Calculated properties

Formula; Symmetry; Case; Method; Remark; Result; measured
Lu5YO9; #157; -; r2SCAN0; -; calculated E_gap 6.85 eV; -
Rh6PtCu; #12; -; DFT-r2SCAN; -; "ε_1 at 633 nm -34; Im(ε) at 633 nm 31"; -
4H-AlN; -; -; DFT-HSE06; -; "ε_∞ 4.18; refractive index n 2.04; birefringence 0.023; reflectance R (hν < E_g) 0.118; high-frequency polarizability α_∞ 2.56 Å³ per formula unit"; "AlN (wurtzite, P63mc): refractive index 2.2 (300 K); AlN (zinc blende, F-43m): electronic permittivity 4.2"
Y2Zn2InAl; #8; -; DFT-r2SCAN; -; V/N 21.6 Å³ per atom; -
K2ThS3; #12; -; r2SCAN+rVV10 shifted to the HSE06 gap; -; "n_∞ 2.09; ε_∞ 4.37; refractive index at 589 nm 2.18; long-wavelength refractive-index anisotropy 0.079; double refraction for 589 nm light 0.097; Abbe value 17"; -
MgVN2; #13; -; DFT-r2SCAN; -; "B/G 1.28; longitudinal sound velocity v_L 9.30 km s⁻¹; shear sound velocity 5.75 km s⁻¹; Debye velocity 6.35 km s⁻¹; Debye temperature T_D 896 K; amorphous limit of the lattice thermal conductivity 2.6 W/(m K)"; -
non-crystalline hafnium barium aluminum oxynitride (Hf0.68Ba0.19Al0.13O1.042N0.468); -; -; r2SCAN+rVV10; a learned potential made the glass; "ion-clamped dielectric constant 4.57; static dielectric constant ε_0 17.3"; -
ZrW2O8; -; isolated sheet; r2SCAN+rVV10; -; VBM depth below vacuum 9.32 eV; -
ZnGa2Te4; P-42m; -; r2SCAN+rVV10; -; "closest Ga–Te contact distance 2.64 Å; closest Zn–Te contact distance 2.64 Å"; -
RbLiMoO4; Cc; Mg on Li's site; r2SCAN with HSE06 band edges; further charges may be stable; "E_ZPL (hole capture, initial charge 0) 5.22 eV; reorganization energy for hole capture by the q = 0 defect 0.47 eV; average phonon energy for hole capture in charge state 0 97 meV; HR factor S, lower limit (h⁺ capture, charge state 0) 4.8; classical nonradiative hole-trapping barrier (defect charge 0 before capture) 12.03 eV; emission peak energy for radiative hole capture in charge state 0 4.75 eV"; -
La3MnN5; I4/mcm; -; DFT-r2SCAN; -; "density 6.81 g/cm^3; energy relative to the most stable decomposition products -2 meV/atom; energy of cohesion 5.57 eV/atom; N(E_F) 0.36 per eV per atom"; -
ScMnGa; #74; -; DFT-r2SCAN; -; worst-axis ρ_0λ 16.0 ×10⁻¹⁶ Ω m²; -
ordered TiI1.5Cl1.5; #6; -; r2SCAN+U+rVV10; -; V/N 31.7 Å³ per atom; -
SrCuInTe3; #11; at T = 300 K; r2SCAN+rVV10; -; "median phonon MFP for thermal transport 13 nm; thermal-conductivity-weighted median phonon group velocity 1.6 km s⁻¹; median phonon lifetime (heat-carrying modes) 8.2 ps"; -
SrCoCuGe2; #119; -; DFT-r2SCAN; -; worst-axis ρ_0λ 24.9 ×10⁻¹⁶ Ω m²; -
Hf4Ni3Pd9; #187; V_{Ni}^0 center; DFT-r2SCAN; -; ΔM_tot per vacancy 0.00 Bohr magnetons; -
Rh(NH3)3Cl3; #11; -; r2SCAN+rVV10; -; "energy above the convex hull 0.0 meV/atom; energy of cohesion 3.49 eV/atom; density 2.53 g/cm^3"; -
KOsSbO6; #74; -; DFT-r2SCAN; -; magnetic moment at the Os site 0.85 Bohr magnetons; -
ZrTe3; P21/m; -; r2SCAN+rVV10; -; "dν/dP of the highest-wavenumber mode 1.9 cm-1/GPa; mode Grüneisen parameter of the highest-frequency phonon 0.28; minimum mode Grüneisen parameter for frequencies at or above 50 cm-1 0.28; bulk modulus 32 GPa"; -
LaAl3(BO3)4; #155; -; DFT-r2SCAN; signs depend on the cell's orientation; "piezoelectric stress constant (e11) 0.96 C m⁻²; piezoelectric stress constant (e14) -0.31 C m⁻²"; -
C6H4F8N2O6; P-1; -; DFT-r2SCAN; doubtful: it includes the strain energy of another functional's geometry; heat of formation -0.86 eV/atom; -
HgCd2Te3; #9; -; r2SCAN+rVV10 shifted to the HSE06 gap; -; "index of refraction at 9° to the a-axis for a wavelength of 589 nm 3.25; n (E ∥ b, λ = 589 nm) 3.25; refractive index at 589 nm nearly normal to the ab plane 3.29"; -
BaLaAuS3; #63; hole-type charge carriers; HSE06 + SOC; -; "thermoelectric power at 900 K and a carrier density of 1e+18 cm⁻³ 720 μV/K; thermoelectric power at 900 K and a carrier density of 1e+19 cm⁻³ 522 μV/K; thermoelectric power at 900 K and a carrier density of 1e+20 cm⁻³ 330 μV/K; thermoelectric power at 900 K and a carrier density of 1e+21 cm⁻³ 165 μV/K"; -
Nb3B2(110) (P4/mbm)/ScRh3(110) (Pm-3m); -; -; r2SCAN+rVV10; -; "ideal work of separation (W_sep) 5.28 J m-2; minimum distance across the interface d_min 2.03 Å; junction contact potential 0.50 eV"; -